Simulation summary

formula & symmetry & theory & conduction-band effective mass parallel to the ab plane [m0] & effective mass of electrons along the crystallographic c axis [m0] \\
\hline
CaIn2P2 & #166 & r2SCAN+rVV10 & 0.36 & 0.20 \\